{"compound": "Pd2CaAs", "space_group": "#62", "method": "r²SCAN", "magnetic moment [μB/formula unit]": 0.00}